First-principles data

BaHfN₂ [P4/nmm, #129] / GGA-PBEsol / unit cell volume (8 atoms): 140.0 Å³
CuO [P4₂/mmc, #131] / r²SCAN / unit cell volume (Z = 2): 43.04 Å³
C₂₆H₁₆Se₂ [P2/c, #13] / SevenNet-0+D3(BJ) (machine-learned potential) (remark: doubtful: it relaxed to a cell whose proportions differ from the given one's by over 8%) / conventional cell volume (88 atoms): 924.0 Å³
Sc₂PbTe₄ [Pnma, #62] / GGA-PBE / unit-cell volume: 872.5 Å³ / number of atoms in the cell: 28
Ca₂LaY [P4mm, #99] / r²SCAN / conventional cell volume: 156.5 Å³ / number of formula units Z: 1
hexagonal diamond Si [P6₃/mmc, #194] / WC / volume of the conventional unit cell: 80.14 Å³ / number of atoms in the cell: 4
MgZn₄Se₂Te₃ [I4̄m2, #119] / SevenNet-0 (machine-learned potential) / cell volume V: 556.5 Å³ / number of atoms in the cell: 20
Ag₃IrNb₂S₆ [R3̄m, #166] / r²SCAN+rVV10 / volume of the conventional unit cell (hexagonal axes, 36 atoms): 688.3 Å³
Ag₂PtO₂ [P3̄m1, #164] / r²SCAN / unit cell volume: 74.60 Å³ / number of atoms in the cell: 5
Cs₂InBiF₆ [Fm3̄m, #225] / LDA / cell volume (40 atoms): 841.3 Å³
Hf₂NS [P6₃/mmc, #194] / SOGGA / unit-cell volume: 110.6 Å³ / number of formula units Z: 2 / volume per atom: 13.82 Å³
Rb₂PtF₄ [P4/mmm, #123] / r²SCAN / conventional cell volume (Z = 1): 146.4 Å³ / volume per atom: 20.91 Å³